Sc3HfTi2N6 in C2/m, #12 / DFT-r2SCAN / atomic volume: 10.7 Å³ per atom
C6H6AgClN4O4 in P-1, #2 / r2SCAN+rVV10 / rigidity modulus: 10.5 GPa / Young's modulus (Y): 27.5 GPa / Poisson ratio (ν): 0.31 / ρ_calc: 2.40 g/cm³ / bulk modulus under hydrostatic loading: 14.6 GPa / universal anisotropy index A^U: 12
ZrO2(100) [P4_2/nmc] covered by SiC(110) [F-43m] / r2SCAN+rVV10 / W_sep: 2.27 J/m2 / closest atomic contact across the interface: 1.64 Å / potential step due to the interface dipole: 1.86 eV
Sb2TeSe2 in R-3m, interstitial Bi / the study of a defect in HSE06 (with r2SCAN+rVV10's lattice and size correction) / EC − ED (HSE06): 0.20 eV / ionisation energy of the defect's deepest level with respect to the nearer band edge (HSE06): 0.20 eV
InGa3As4 in I-42m, #121 / evGW0 / computed electronic band gap: 1.19 eV; vs lab value: In0.25Ga0.75As (alloy, F-43m): band gap = 1.18 eV (film, strained on GaAs, optical measurement)
AgGa5Te8 in P-42m, #111 / DFT-PBEsol / second-order elastic constant C33: 44.18 GPa / second-order elastic constant C44: 19.06 GPa / ν_VRH: 0.281 / longitudinal sound speed in the polycrystalline material: 3.108 km/s / S-wave velocity of the polycrystalline material: 1.714 km/s / elastic-constant Debye temperature TD: 182.8 K
stannite Cu2HgSiTe4(1 1 0), terminated by Te over 2 Cu, from the bulk band edges / DFT-HSE06 / surface electron affinity (EA): 4.80 eV
Na2Be2Si3O9 in Pnma, #62 / DFT-r2SCAN / me* (DOS): 0.51 mₑ / NC (300 K): 9.3e+18 cm^-3 / energy of the next conduction band above the lowest one: 1.03 eV / hole effective mass: 4.6 mₑ / m*_DOS,h: 4.1 mₑ / Nv at room temperature: 2.1e+20 cm^-3
VMnGa in I4mm, #107 / PET-OMat-S (machine-learned potential) / second-order elastic constant C44: 90.24 GPa / ν_VRH: 0.270 / longitudinal sound speed in the polycrystalline material: 5.644 km/s / S-wave velocity of the polycrystalline material: 3.170 km/s / elastic-constant Debye temperature TD: 448.0 K
MnTaO3F in P-1, #2 / r2SCAN+U / E_form: -2.95 eV atom⁻¹
HgSnS2 in Amm2, #38, at the lattice parameters of PbSnS2 / TASK / electronic DOS in a window of about ±0.2 eV centered on the Fermi energy: 0.296 states/eV per atom / avg. Fermi velocity vF: 4.844 10⁵ m/s
Sc2Mg in Cmcm / PET-OMat-S (machine-learned potential) / atomic volume: 23.9 Å³ per atom
B3AsP2 in Imm2, #44 / r2SCAN+rVV10 / rigidity modulus: 161 GPa / Young's modulus (Y): 363 GPa
ScZr3 in P6_3/mmc, #194 / DFT-r2SCAN / Zr quadrupolar coupling magnitude: 23.5 MHz / highest zero-field quadrupole resonance frequency of the Zr nuclei: 6.80 MHz
TlCuAsO4 in C2/c, #15 / DFT-r2SCAN / bulk modulus B: 25 GPa
MgPtAl in P-62m / DFT-r2SCAN / Fermi-level DOS projected onto Pt 5d orbitals (per eV per Pt atom): 0.16 / Fermi-level DOS projected onto Al 3p orbitals (per eV per Al atom): 0.44